DFT results

Task: estimate the r²SCAN result for Li3BaMnN3 in R-3.
Answer: electric field gradient (EFG) V_zz at nitrogen nuclei -1.22 ×10²¹ V/m², N-site field-gradient asymmetry parameter 0.42, magnitude of C_Q(N) 0.602 MHz and highest ν_NQR(N) 0.514 MHz

Task: estimate the r²SCAN result for NaP5 in Pnma, #62.
Answer: frequency of the strongest IR mode 440 cm^-1, band strength A of the most intense IR absorption 86.3 km/mol, total infrared intensity 495 km/mol and highest polar longitudinal optical phonon frequency 489 cm^-1

Q: What does r²SCAN give for MgAuZn in P63/mmc, #194?
A: The reflectivity at 450 nm is 64 %, the reflectivity at 550 nm is 74 %, the reflectivity at 633 nm is 82 % and the reflectivity at 650 nm is 83 %.

Task: estimate the r2SCAN with spin–orbit coupling result for LiBeGaCl4 in P21/m.
Answer: spin-splitting energy ΔE (VB) 0.00 meV, coefficient α of the SOC-induced valence-band spin splitting 0.00 eV Å, spin splitting of the conduction band 0.00 meV and spin-splitting parameter α of the conduction band 0.00 eV Å

Q: What does HSE06 give for a Sn–Sn defect pair (SnC–SnC) in carbon (C) in Fd-3m, #227 (remark: Sn_C–Sn_C(+2) may not be converged)?
A: The E_b (Fermi level at the valence band maximum, > 0 is attractive) is -1.38 eV.

Task: estimate the r²SCAN result for Y6Mg5Al in Cmmm, #65.
Answer: average Bader volume per Y atom 22.4 Å^3, average Bader volume per Mg atom 29.1 Å^3 and average Bader volume per Al atom 42.4 Å^3

Q: What does r²SCAN give for Ca2Rh2Sn in P4/mbm?
A: The volume per atom is 21.5 A^3/atom.

Q: What does r²SCAN give for SrMn2P2 in I4/mmm (at 300 K)?
A: The median phonon group velocity (heat-carrying modes, minimum-κ direction) is 1.9 km s⁻¹ and the median lifetime of phonons carrying heat along the worst-conducting direction is 11 ps.

Task: estimate the r²SCAN result for ordered NbGe0.5Si0.5Sb in P-4m2, #115.
Answer: Fermi-level density of states 0.17 per eV per atom

Task: estimate the r2SCAN+U result for In2Nb6VCl18 in R-3 (remark: without LO-TO splitting).
Answer: ω_max(Γ) 367 cm^-1

Task: estimate the r2SCAN with HSE06 band edges result for antisite N on the O sublattice (NO) in Ba3P6O6N8 in P-3, #147.
Answer: ZPL (e⁻ capture at q = 0) 4.61 eV

Q: What does r²SCAN give for Na2Sn(C2O4)2 in C2/c, #15?
A: The energy above the convex hull is 88 meV per atom, the cohesive energy is 5.36 eV/atom, the crystal density is 3.00 g cm⁻³ and the formation energy per atom including spin-orbit coupling is -1.453 eV/atom.